First-principles data

Formula  Space group  Method  Layer net moment [μB per formula unit]  Layer thickness between outermost nuclei [Å]  Layer strain when freed [%]  Layer spacing in the crystal [Å]  Shortest contact between layers [Å]
Co(ClO₄)₂ (cobalt(II) perchlorate)  R-3  r²SCAN+rVV10  3  6.30  -0.7  6.96  2.85